Calculated properties

ZnAs2Te (R3m) by PET-OMAD-S+D3(BJ) (machine-learned potential) => volume of the conventional unit cell (hexagonal axes) 281.6 Å³, number of formula units Z 3, volume per atom 23.47 Å³
LaFe2P2 (I4/mmm) by GGA-PBE => volume of the unit cell 160.4 Å³, number of formula units Z 2
tetragonal Cd3Se4Sn (#121) by PET-MAD-S 1.6 (machine-learned potential) => unit cell volume 497.2 Å³, number of atoms in the cell 16, volume per atom 31.07 Å³
orthorhombic As4BIn3 (#44) by PET-MAD-S 1.6 (machine-learned potential) => unit cell volume 405.3 Å³, number of atoms in the cell 16, volume per atom 25.33 Å³
orthorhombic O4PbSn3 (#38) by PET-OMat-S+D3(BJ) (machine-learned potential) => cell volume V (Z = 2) 283.8 Å³, volume per atom 17.74 Å³
trigonal ordered In0.5Al0.5P (#156) by GFN1-xTB (tight binding) => cell volume V (4 atoms) 95.25 Å³, volume per atom 23.81 Å³
rhombohedral AlAuMgS3 (#160) by HSEsol => unit cell volume (hexagonal axes, 18 atoms) 377.1 Å³, volume per atom 20.95 Å³
orthorhombic Au3Ba4Cu (#25) by r²SCAN => cell volume V 268.2 Å³, number of formula units Z 1
rocksalt PSn (#225) by r2SCAN+rVV10 => conventional cell volume 169.3 Å³, number of atoms in the cell 8, volume per atom 21.16 Å³
tetragonal CHf2N (#123) by PET-OMat-S (machine-learned potential) => unit cell volume (4 atoms) 48.39 Å³
monoclinic Ca2O8Si3 (#14) by HSEsol => unit cell volume 704.6 Å³, number of formula units Z 4
monoclinic Ba2In3Zn (#8) by r2SCAN+SOC => cell volume (12 atoms) 372.0 Å³, volume per atom 31.00 Å³
orthorhombic Ca3OSi (#74) by GGA-PBEsol => volume of the conventional unit cell 404.5 Å³, number of atoms in the cell 20
Pd10Pb2BiSb (I4/mmm) by MACE-MPA-0 (machine-learned potential) => unit cell volume 525.0 Å³, number of atoms in the cell 28
orthorhombic AgSTl (#62) by HSE => unit cell volume 303.4 Å³, number of formula units Z 4
Ti4Ni2O (Fd-3m) by vdW-DF3-opt2 => unit-cell volume 1419 Å³, number of atoms in the cell 112
rhombohedral Ta2CN2H2 (#166) by r2SCAN+D4 => volume of the unit cell (hexagonal axes) 198.9 Å³, number of atoms in the cell 21, volume per atom 9.470 Å³
trigonal Cd3S2Se (#164) by r²SCAN => volume of the unit cell (6 atoms) 126.9 Å³
rhombohedral AgCr4Se6Te2Zn (#160) by r²SCAN => unit cell volume (hexagonal axes, 42 atoms) 948.0 Å³
monoclinic Au4RhSc (#12) by LDA => unit cell volume (Z = 2) 194.5 Å³, volume per atom 16.21 Å³
hexagonal GeNiPd (#194) by SevenNet-l3i5 (machine-learned potential) => conventional cell volume 81.77 Å³, number of atoms in the cell 6
Pb2SiS4 (Ama2) by SevenNet-0 (machine-learned potential) => volume of the conventional unit cell (28 atoms) 721.3 Å³, volume per atom 25.76 Å³
orthorhombic N2WY (#62) by r²SCAN => unit-cell volume (16 atoms) 191.4 Å³
MgAu2 (I4/mmm) by r²SCAN => cell volume V 105.5 Å³, number of formula units Z 2
TaMoBe4 (P-3m1) by r²SCAN => unit cell volume (Z = 2) 131.0 Å³
orthorhombic GeO3Zr (#38) by SevenNet-0 (machine-learned potential) => unit-cell volume (Z = 2) 146.0 Å³
hexagonal Co2In3Nb3 (#189) by r²SCAN => conventional cell volume 138.1 Å³, number of formula units Z 1
Ga2Al2N3As (Pm) by GGA-PBEsol => cell volume (8 atoms) 105.9 Å³
rhombohedral CGe (#166) by GGA-PBEsol => unit cell volume (hexagonal axes, 12 atoms) 148.1 Å³
cubic Cl6K2W (#225) by SevenNet-l3i5 (machine-learned potential) => unit cell volume 1021 Å³, number of atoms in the cell 36
CsCu4Sb2 (R-3m) by r2SCAN+rVV10 => conventional cell volume (hexagonal axes) 461.4 Å³, number of formula units Z 3
monoclinic O4SnZr (#13) by r2SCAN+rVV10 => cell volume V 145.3 Å³, number of formula units Z 2